Calculated properties

Crystal, Symmetry, Case, Method, Remark, Result
tetragonal BaRu₂P₂, "I4/mmm, tetragonal", "neutral Ru vacancy defect, 25-atom supercell, elemental reference states", DFT (r2SCAN), doubtful: it includes the strain energy of another functional's geometry, defect formation energy 2.2 eV
rhombohedral Mn₂SeS, "R3̄m, rhombohedral", -, r2SCAN+rVV10, -, density 5.02 g/cm³; energy above competing phases 30 meV/atom; cohesive energy 4.16 eV/atom
MgIn2Te3, Immm, "wavelength: 1064, thickness: 10", DFT-PBEsol, -, yellowness b* 4; chroma C* 6; share of sunlight that a flat surface absorbs 51 %; transmittance of daylight through a film 10 nm thick 26 %; width of the hyperbolic range of photon energy 0.23 eV; contrast of the reflectance between polarisations at 1064 nm 65 points
trigonal CdMgZn₂S₄, "P3m1, trigonal", -, MS2, doubtful: it includes the strain energy of another functional's geometry, energy of formation -0.9 eV per atom
hexagonal Ti₃Fe₃SiAs₂, "P6̄2m, hexagonal", -, DFT-PBE, -, density 6.64 g/cm³; energy above competing phases 9 meV/atom; cohesive energy 5.30 eV/atom; states at Fermi level 0.47 per eV per atom
trigonal Si₃(NH₃)Cl₁₁N, "P3, trigonal", -, r2SCAN+D4, -, volume 32 Å³ per atom
monoclinic Li₂CuBN₂, "C2/m, monoclinic", -, r2SCAN+rVV10, -, energy of formation -0.6 eV per atom
triclinic BiTe₂Br₄, "P1̄, triclinic", -, hybrid DFT (HSE06), -, theoretical least direct gap 1.42 eV
cubic SrSb₄, "Im3̄m, cubic", -, r2SCAN+rVV10, -, net moment 0.0 μB per atom
rhombohedral NaN₃, "R3̄m, rhombohedral", initial structure: R3̄m, vdW-DF-C09, -, lowest optical phonon at the zone centre (negative if imaginary) 127.6 cm⁻¹
orthorhombic OsS₂, "Pnnm, orthorhombic", "temperature: 300, grain: 50", Boltzmann equation in r2SCAN, -, mean lattice thermal conductivity at 300 K by the Boltzmann equation in r2SCAN 38.60 W/(m K); lattice thermal conductivity in r2SCAN at 300 K in grains of 50 nm 13.4 W/(m K)
rhombohedral NaCuV₂O₆, "R3, rhombohedral", -, DFT (r2SCAN), -, volume 10 Å³ per atom
rhombohedral Mn₂AlOsO₆, "R3, rhombohedral", -, r2SCAN+U, -, largest atomic moment 4.11 μB; magnetisation 0.80 T; lead of parallel spins over the best other order -132.3 meV per magnetic atom
Cd3HgS2Se2, Pmm2, +1.5% biaxial strain in the (100) plane, DFT-PBEsol, -, "energy relative to the unstrained cell 2.876 meV/atom; mean in-plane stress, positive in tension 1.248 GPa"
tetragonal Cu₄In, "I4/m, tetragonal", -, DFT (r2SCAN), -, net moment 0.0 μB per atom
orthorhombic ZrCuAl, "Imma, orthorhombic", -, DFT (r2SCAN), -, volume 16 Å³ per atom